Computed values

Q: What does DFT-r2SCAN give for orthorhombic Ge4La2PdRh (Amm2)?
A: The elastic stiffness constant C44 is 52.0 GPa, the elastic stiffness constant C55 is 48.2 GPa and the elastic stiffness constant C66 is 33.2 GPa.

Task: estimate the DFT-r2SCAN result for tetragonal AlAu4La2Zn3 (P-4m2).
Answer: elastic stiffness constant C11 136 GPa, elastic stiffness constant C12 60.0 GPa, elastic stiffness constant C13 91.9 GPa, elastic stiffness constant C33 115 GPa, elastic stiffness constant C44 24.2 GPa and elastic stiffness constant C66 2.4 GPa

Q: What does DFT-r2SCAN give for tetragonal Mg5NiZn4 (P4/mmm)?
A: The elastic stiffness constant C11 is 79.9 GPa, the elastic stiffness constant C12 is 55.5 GPa, the elastic stiffness constant C13 is 59.2 GPa, the elastic stiffness constant C33 is 71.3 GPa, the elastic stiffness constant C44 is 59.0 GPa and the elastic stiffness constant C66 is 61.5 GPa.

Task: estimate the r2SCAN+U result for monoclinic Ge2NiO6Zn (C2/c).
Answer: elastic stiffness constant C11 216 GPa, elastic stiffness constant C12 82.4 GPa, elastic stiffness constant C13 82.4 GPa, elastic stiffness constant C22 193 GPa, elastic stiffness constant C23 108 GPa and elastic stiffness constant C33 266 GPa

Q: What does r2SCAN+rVV10 give for monoclinic CaSc2Te4 (P2/m)?
A: The elastic stiffness constant C46 is 8.2 GPa.

Task: estimate the DFT-r2SCAN result for hexagonal titanium digermanide (P6222).
Answer: elastic stiffness constant C11 259 GPa, elastic stiffness constant C12 46.8 GPa, elastic stiffness constant C13 48.6 GPa, elastic stiffness constant C33 328 GPa and elastic stiffness constant C44 80.4 GPa

Q: What does DFT-r2SCAN give for tetragonal Au4MgSc5 (P4/mmm)?
A: The elastic stiffness constant C11 is 135 GPa, the elastic stiffness constant C12 is 79.6 GPa, the elastic stiffness constant C13 is 73.0 GPa, the elastic stiffness constant C33 is 93.7 GPa, the elastic stiffness constant C44 is 53.2 GPa and the elastic stiffness constant C66 is 55.4 GPa.

Q: What does DFT-r2SCAN give for rhombohedral scandium sesquioxide (R-3)?
A: The elastic stiffness constant C15 is 3.0 GPa.

Task: estimate the r2SCAN+rVV10 result for rhombohedral stannic selenide (R-3m).
Answer: elastic stiffness constant C11 111 GPa, elastic stiffness constant C12 27.6 GPa, elastic stiffness constant C13 11.0 GPa, elastic stiffness constant C33 26.3 GPa, elastic stiffness constant C44 7.1 GPa and elastic stiffness constant C14 -3.0 GPa

Task: estimate the DFT-r2SCAN result for orthorhombic GeNiY (Pnma).
Answer: elastic stiffness constant C11 173 GPa, elastic stiffness constant C12 55.2 GPa, elastic stiffness constant C13 71.6 GPa, elastic stiffness constant C22 218 GPa, elastic stiffness constant C23 98.0 GPa and elastic stiffness constant C33 179 GPa

Task: estimate the r2SCAN+rVV10 result for triclinic C8H24F6N7NiP (P-1).
Answer: elastic stiffness constant C45 -1.3 GPa, elastic stiffness constant C46 -1.8 GPa and elastic stiffness constant C56 0.0 GPa

Task: estimate the DFT-r2SCAN result for monoclinic IrSr3Zn3 (C2/m).
Answer: elastic stiffness constant C44 21.3 GPa, elastic stiffness constant C55 17.3 GPa, elastic stiffness constant C66 16.7 GPa, elastic stiffness constant C15 0.7 GPa, elastic stiffness constant C25 5.0 GPa and elastic stiffness constant C35 -2.8 GPa

Q: What does DFT-r2SCAN give for tetragonal Al3CoMn2 (P4/mmm)?
A: The elastic stiffness constant C11 is 219 GPa, the elastic stiffness constant C12 is 24.6 GPa, the elastic stiffness constant C13 is 68.5 GPa, the elastic stiffness constant C33 is 148 GPa, the elastic stiffness constant C44 is 130 GPa and the elastic stiffness constant C66 is 110 GPa.

Task: estimate the r2SCAN+U result for monoclinic Fe2O13Ru2Sr8 (C2/m).
Answer: elastic stiffness constant C11 139 GPa, elastic stiffness constant C12 69.7 GPa, elastic stiffness constant C13 53.1 GPa, elastic stiffness constant C22 221 GPa, elastic stiffness constant C23 93.9 GPa and elastic stiffness constant C33 212 GPa

Task: estimate the DFT-r2SCAN result for Ba2NdBiO6 (C2/m).
Answer: elastic stiffness constant C44 43.8 GPa, elastic stiffness constant C55 67.9 GPa, elastic stiffness constant C66 35.3 GPa, elastic stiffness constant C15 8.0 GPa, elastic stiffness constant C25 -15.3 GPa and elastic stiffness constant C35 -11.1 GPa

Task: estimate the DFT-r2SCAN result for rhombohedral Ca2Ni16Zn (R3m).
Answer: elastic stiffness constant C11 256 GPa, elastic stiffness constant C12 98.2 GPa, elastic stiffness constant C13 91.1 GPa, elastic stiffness constant C33 286 GPa, elastic stiffness constant C44 73.1 GPa and elastic stiffness constant C14 -3.3 GPa

Q: What does DFT-r2SCAN give for FeRh2Ir5 (I4/mmm)?
A: The elastic stiffness constant C11 is 499 GPa, the elastic stiffness constant C12 is 239 GPa, the elastic stiffness constant C13 is 224 GPa, the elastic stiffness constant C33 is 488 GPa, the elastic stiffness constant C44 is 224 GPa and the elastic stiffness constant C66 is 228 GPa.

Q: What does DFT-r2SCAN give for hexagonal BPt2Y (P6222)?
A: The elastic stiffness constant C11 is 258 GPa, the elastic stiffness constant C12 is 134 GPa, the elastic stiffness constant C13 is 132 GPa, the elastic stiffness constant C33 is 231 GPa and the elastic stiffness constant C44 is 49.1 GPa.

Q: What does DFT-r2SCAN give for eta-carbide-type Ni2OTi4?
A: The elastic stiffness constant C11 is 300 GPa, the elastic stiffness constant C12 is 106 GPa and the elastic stiffness constant C44 is 101 GPa.

Q: What does DFT-r2SCAN give for hexagonal In3PdPt2Zr3 (P-62m)?
A: The elastic stiffness constant C11 is 236 GPa, the elastic stiffness constant C12 is 107 GPa, the elastic stiffness constant C13 is 118 GPa, the elastic stiffness constant C33 is 175 GPa and the elastic stiffness constant C44 is 82.3 GPa.

Task: estimate the DFT-r2SCAN result for monoclinic EuGa (C2/m).
Answer: elastic stiffness constant C46 3.2 GPa

Task: estimate the DFT-r2SCAN result for SrPtSi2 (Cmcm).
Answer: elastic stiffness constant C44 58.4 GPa, elastic stiffness constant C55 42.9 GPa and elastic stiffness constant C66 55.3 GPa

Q: What does DFT-r2SCAN give for monoclinic Cu2HfSe5Sr2 (C2/m)?
A: The elastic stiffness constant C44 is 23.8 GPa, the elastic stiffness constant C55 is 24.9 GPa, the elastic stiffness constant C66 is 37.1 GPa, the elastic stiffness constant C15 is 1.0 GPa, the elastic stiffness constant C25 is 1.6 GPa and the elastic stiffness constant C35 is -0.4 GPa.

Q: What does DFT-r2SCAN give for brannerite-type ZnV2O6 (C2/m)?
A: The elastic stiffness constant C44 is 49.4 GPa, the elastic stiffness constant C55 is 45.5 GPa, the elastic stiffness constant C66 is 52.4 GPa, the elastic stiffness constant C15 is -20.3 GPa, the elastic stiffness constant C25 is -53.0 GPa and the elastic stiffness constant C35 is -49.9 GPa.